Computed values

When V₅RhGe₂ in P-4m2 is calculated with DFT-r2SCAN, the convex hull distance ΔE_hull is 0.0 meV/atom, the cohesive energy (E_coh) is 5.03 eV per atom, the electronic DOS g(E_F) is 0.76 per eV per atom, the Sommerfeld constant without mass enhancement is 14.24 mJ/(mol K²) and the crystallographic density D_x is 7.88 g/cm³.
We ran DFT-r2SCAN on NbCo₃ in R-3m and found that its convex hull distance ΔE_hull is 42 meV/atom, its cohesive energy (E_coh) is 5.17 eV per atom, its electronic DOS g(E_F) is 0.69 per eV per atom, its Sommerfeld constant without mass enhancement is 6.48 mJ/(mol K²) and its crystallographic density D_x is 9.43 g/cm³.
When ScZr₃Ni₂ in Pmc2₁ is calculated with DFT-r2SCAN, the convex hull distance ΔE_hull is 72 meV/atom, the cohesive energy (E_coh) is 5.33 eV per atom, the electronic DOS g(E_F) is 0.76 per eV per atom, the Sommerfeld constant without mass enhancement is 10.74 mJ/(mol K²) and the crystallographic density D_x is 6.30 g/cm³.
When Sc₅AgIn₄ in P4/mmm is calculated with DFT-r2SCAN, the convex hull distance ΔE_hull is 17 meV/atom, the cohesive energy (E_coh) is 3.75 eV per atom, the electronic DOS g(E_F) is 0.61 per eV per atom, the Sommerfeld constant without mass enhancement is 14.3 mJ/(mol K²) and the crystallographic density D_x is 6.01 g/cm³.
In experiments on FeGe2 (tetragonal, I4/mcm), the density is 7.7 g/cm³. When FeGe2 in C2/m is calculated with DFT-r2SCAN, the convex hull distance ΔE_hull is 166 meV/atom, the cohesive energy (E_coh) is 4.01 eV per atom, the electronic DOS g(E_F) is 0.26 per eV per atom, the Sommerfeld constant without mass enhancement is 1.86 mJ/(mol K²) and the crystallographic density D_x is 7.57 g/cm³.
We ran DFT-r2SCAN on Ti₄Co₂Zn₅ in P2/m and found that its convex hull distance ΔE_hull is 108 meV/atom, its cohesive energy (E_coh) is 3.45 eV per atom, its electronic DOS g(E_F) is 0.57 per eV per atom, its Sommerfeld constant without mass enhancement is 14.9 mJ/(mol K²) and its crystallographic density D_x is 6.56 g/cm³.
We ran DFT-r2SCAN on MnNi2Al3 in P4/mmm and found that its convex hull distance ΔE_hull is 8 meV/atom, its cohesive energy (E_coh) is 4.44 eV per atom, its electronic DOS g(E_F) is 0.42 per eV per atom, its Sommerfeld constant without mass enhancement is 5.94 mJ/(mol K²) and its crystallographic density D_x is 5.64 g/cm³.
When ScMg₂Ag in Cmcm is calculated with DFT-r2SCAN, the convex hull distance ΔE_hull is 12 meV/atom, the cohesive energy (E_coh) is 2.72 eV per atom, the electronic DOS g(E_F) is 0.67 per eV per atom, the Sommerfeld constant without mass enhancement is 6.32 mJ/(mol K²) and the crystallographic density D_x is 3.94 g/cm³.
When WCr₃Ni₁₂ in P4/mmm is calculated with DFT-r2SCAN, the convex hull distance ΔE_hull is 36 meV/atom, the cohesive energy (E_coh) is 4.62 eV per atom, the electronic DOS g(E_F) is 0.82 per eV per atom, the Sommerfeld constant without mass enhancement is 31.0 mJ/(mol K²), the crystallographic density D_x is 9.66 g/cm³ and the energy of formation including the spin-orbit interaction is 0.017 eV per atom.
When Sr₂PtAg₂ in Cmcm is calculated with DFT-r2SCAN, the convex hull distance ΔE_hull is 47 meV/atom, the cohesive energy (E_coh) is 3.49 eV per atom, the electronic DOS g(E_F) is 0.39 per eV per atom, the Sommerfeld constant without mass enhancement is 4.55 mJ/(mol K²), the crystallographic density D_x is 7.29 g/cm³ and the energy of formation including the spin-orbit interaction is -0.463 eV per atom.
When Ba₂RhIn in Amm2 is calculated with DFT-r2SCAN, the convex hull distance ΔE_hull is 60 meV/atom, the cohesive energy (E_coh) is 3.35 eV per atom, the electronic DOS g(E_F) is 0.49 per eV per atom, the Sommerfeld constant without mass enhancement is 4.64 mJ/(mol K²) and the crystallographic density D_x is 5.63 g/cm³.
We ran DFT-r2SCAN on SmNi₉In₂ in P4/mbm and found that its convex hull distance ΔE_hull is 0.0 meV/atom, its electronic DOS g(E_F) is 0.77 per eV per atom, its Sommerfeld constant without mass enhancement is 21.6 mJ/(mol K²), its crystallographic density D_x is 9.30 g/cm³ and its total moment (4f moments not included) is 0.00 μB per formula unit.